First-principles data

cubic CoTi [Pm-3m]
functional: EAM (force field)
cell volume (2 atoms): 28.36 Å³

scheelite ZrGeO<sub>4</sub>
functional: revPBE+D3
conventional cell volume (Z = 4): 253.7 Å³

cubic WBa<sub>3</sub>Se<sub>6</sub> [Fm-3m]
functional: DFT-PBEsol
cell volume V (Z = 4): 1270 Å³

monoclinic Ni<sub>2</sub>CoPt<sub>2</sub>Fe<sub>2</sub> [C2/m]
functional: DFT-PBEsol
unit cell volume (14 atoms): 170.1 Å³